Computed values

When BeSe2 in Pa-3 is calculated with r2SCAN, the cell volume V (12 atoms) is 209.0 Å³.

We ran PBE on WVN2 in Pmma and found that its cell volume V is 76.18 Å³, its number of formula units Z is 2 and its volume per atom is 9.522 Å³.

We ran r2SCAN on Zn3BeS3Te in P3m1 and found that its cell volume V is 163.4 Å³ and its number of formula units Z is 1.

When Hf6ZrTiO2 in P4/mmm is calculated with r2SCAN, the cell volume V is 178.5 Å³ and the number of formula units Z is 1.

When BaMg5Ga2 in Immm is calculated with r2SCAN, the cell volume V is 400.5 Å³, the number of atoms in the cell is 16 and the volume per atom is 25.03 Å³.

When hcp Ru is calculated with HSE06+D3, the cell volume V (2 atoms) is 25.64 Å³.

When B2 AgY is calculated with LDA, the cell volume V (Z = 1) is 44.28 Å³ and the volume per atom is 22.14 Å³.

We ran PET-OMat-S+D3(BJ) (machine-learned potential) on W3MoSe4Te3S in Pm and found that its cell volume V is 256.4 Å³ and its number of atoms in the cell is 12.